Calculated properties

With r²SCAN, we obtain for Ni2VCa2 (C2/m, no. 12) a unit-cell volume of 197.8 Å³ and a number of formula units Z of 2.

With r²SCAN, we obtain for Mg2HfCo4B4 (I4/mmm) a cell volume V (22 atoms) of 237.6 Å³ and a volume per atom of 10.80 Å³.

With r²SCAN, we obtain for Ir3Ca5Sr2N8 (P4mm, no. 99) a unit cell volume of 297.9 Å³, a number of formula units Z of 1 and a volume per atom of 16.55 Å³.

With GGA-PBEsol, we obtain for Sr2PtGe (R3m) a conventional cell volume (hexagonal axes) of 395.2 Å³ and a number of formula units Z of 3.

With r²SCAN, we obtain for TiNbPdAl (P4mm) a unit-cell volume of 64.16 Å³, a number of formula units Z of 1 and a volume per atom of 16.04 Å³.

Calculations on Mg2Cu3AsO6 (C2/m, no. 12) with r²SCAN yield a unit cell volume (24 atoms) of 262.8 Å³.

With MACE-MPA-0 (machine-learned potential), we obtain for Pd2Ti (I4/mmm, no. 139) a conventional cell volume of 93.91 Å³, a number of formula units Z of 2 and a volume per atom of 15.65 Å³.

With r2SCAN+rVV10, we obtain for GdClF (R3m) a cell volume V (hexagonal axes, Z = 3) of 179.0 Å³ and a volume per atom of 19.89 Å³.

With r²SCAN, we obtain for Zn4Mg5Ba2 (C2/m, no. 12) a unit cell volume (22 atoms) of 594.2 Å³.

With r²SCAN, we obtain for Ga4Zn4Au (I4/mmm, no. 139) a volume of the unit cell (Z = 2) of 288.7 Å³ and a volume per atom of 16.04 Å³.

Calculations on GeTe2 (P-3m1, no. 164) with HSE yield a unit cell volume of 81.02 Å³ and a number of atoms in the cell of 3.

With PBE+D3(BJ), we obtain for GeSe2 (P-3m1, no. 164) a volume of the unit cell of 66.50 Å³ and a number of formula units Z of 1.

With DFT-LDA, we obtain for BiSnSbTe4 (R3m, no. 160) a volume of the unit cell (hexagonal axes) of 662.4 Å³, a number of atoms in the cell of 21 and a volume per atom of 31.54 Å³.

With optB88-vdW, we obtain for SnAgSb (F-43m, no. 216) a unit cell volume of 331.6 Å³ and a number of formula units Z of 4.

With PBE+D3(BJ), we obtain for TiCl4 (P2/c, no. 13) a conventional cell volume (Z = 2) of 248.0 Å³.

With r²SCAN, we obtain for La2Zn2GeSn (P-6m2, no. 187) a unit cell volume of 148.9 Å³ and a number of formula units Z of 1.